Computed values

Within r2SCAN+rVV10 with HSE06 band edges, the ZrSi₂(010)/AlGaN₂(100) [wurtzite (11-20)] interface (remark: this method failed a lab check: a barrier's change between two metals on one substrate) is found to have a Schottky barrier Φ_n of 1.42 eV and a Schottky barrier Φ_p of 2.97 eV.
HfN₄NbTi₂ (space group P2/m) was studied in DFT (r2SCAN), where its electronic density of states N(E_F) with SO coupling equals 0.41 per eV per atom and its cohesive energy with SOC equals 6.81 eV/atom.
As₂La₅Sb₂ (space group Cmce) was studied in r2SCAN+rVV10, where its normalized first moment of the occupied Sb 5p projected density of states about E_F equals -2.42 eV, its n(As 4s) per atom summed over filled states equals 1.5, its normalized first moment of the occupied As 4s projected density of states about E_F equals -10.70 eV, its n(As 4p) per atom summed over filled states equals 3.7 and its normalized first moment of the occupied As 4p projected density of states about E_F equals -2.81 eV.
Ca₂GeO₄ (space group Fddd) (at 300 kelvin) was studied in DFT (r2SCAN), where its cubic anharmonic force as a percentage of the harmonic force at classical thermal displacements equals 16, its 4ph percentage of the scattering rate of heat-carrying modes equals 5 and its percent of lattice heat conduction due to interband phonon tunneling equals 7.
Ba4PBiO (space group I4mm) was studied in vdW-DF-cx, where its θ_D^el equals 186.7 K.
SeTe₇Zn₈ (space group Pmm2) (sheared by +1.2% between the [100] and [001] axes) was studied in hybrid DFT (HSE06), where its theoretical smallest direct gap equals 1.965 eV and its optical transition energy (median) equals 5.436 eV.
WCo5Ga4 (space group P4/mmm) was studied in DFT (r2SCAN), where its rigidity modulus equals 94.7 GPa, its tensile modulus equals 242 GPa, its Poisson's ratio equals 0.28, its crystallographic density D_x equals 10.5 g/cm^3, its bulk modulus −V(∂P/∂V) equals 181 GPa and its universal anisotropy factor A_U equals 1.0.
Electrons in CaSn2Se3 (space group Immm) was studied in r2SCAN + spin-orbit coupling (remark: The undoped crystal's own electrons and holes change the coefficient by 10 μV/K or more up to 10¹⁸ per cm³ at 600 K and up to 10¹⁹ at 900 K, and the second set's often at heavier doping and lower temperature too. Those values hang on the gap, and on giving electrons and holes the same relaxation time. r2SCAN usually makes a gap too narrow. HSE06 gives these bands a gap of 0.72 eV), where its absolute Seebeck coefficient S(T = 900 K) at doping level N = 1e+18 cm⁻³ equals -143 μV/K, its absolute Seebeck coefficient S(T = 900 K) at doping level N = 1e+19 cm⁻³ equals -401 μV/K, its absolute Seebeck coefficient S(T = 900 K) at doping level N = 1e+20 cm⁻³ equals -241 μV/K and its absolute Seebeck coefficient S(T = 900 K) at doping level N = 1e+21 cm⁻³ equals -95 μV/K.